Compound	Symmetry	Functional	Result
tetragonal AgTmTe2	-	PBEsol, harmonic	highest phonon frequency calculated with PBEsol 167 cm⁻¹; PBEsol frequency of the most unstable phonon mode (negative, or 0 if no mode is unstable) 0 cm⁻¹; lowest optical phonon frequency at Γ (PBEsol, negative if imaginary) 41 cm⁻¹; isochoric heat capacity at T = 298 K from harmonic lattice dynamics (DFT-PBEsol) 97.6 J/(mol K); average Ag vibrational frequency (PBEsol) 75 cm⁻¹; single-axis r.m.s. vibration amplitude of silver at 298 K calculated with the PBEsol functional 0.145 Å
Sr2CuWO6	I4/m	PBEsol, harmonic	highest phonon frequency calculated with PBEsol 818 cm⁻¹; PBEsol frequency of the most unstable phonon mode (negative, or 0 if no mode is unstable) 0 cm⁻¹; lowest zone-centre optic phonon wavenumber calculated with PBEsol (negative when imaginary) 80 cm⁻¹; isochoric heat capacity at T = 298 K from harmonic lattice dynamics (DFT-PBEsol) 203 J/(mol K)